First-principles data

Task: estimate the r2SCAN result for ZnNiY2Si2 (space group Pmm2, orthorhombic).
Answer: shear modulus G 61.0 GPa, Young's modulus (Y) 152 GPa, negative ratio of transverse to axial strain 0.25, density 5.23 g/cc, bulk modulus 98.4 GPa and Ranganathan–Ostoja-Starzewski anisotropy index 0.15

Task: estimate the r2SCAN result for PtPd9V2 (space group P4/mmm, tetragonal).
Answer: shear modulus G 72.4 GPa, Young's modulus (Y) 193 GPa, negative ratio of transverse to axial strain 0.33, density 11.8 g/cc, bulk modulus 191 GPa and Ranganathan–Ostoja-Starzewski anisotropy index 1.3

Q: What does r2SCAN give for Sr2MgIr2 (space group Immm)?
A: The shear modulus G is 26.1 GPa, the Young's modulus (Y) is 69.4 GPa, the negative ratio of transverse to axial strain is 0.33, the density is 8.09 g/cc, the bulk modulus is 67.4 GPa and the Ranganathan–Ostoja-Starzewski anisotropy index is 1.5.

Q: What does r2SCAN give for IrMgO4 (space group Pnc2, orthorhombic)?
A: The shear modulus G is 88.9 GPa, the Young's modulus (Y) is 226 GPa, the negative ratio of transverse to axial strain is 0.27, the density is 7.28 g/cc, the bulk modulus is 160 GPa and the Ranganathan–Ostoja-Starzewski anisotropy index is 0.85.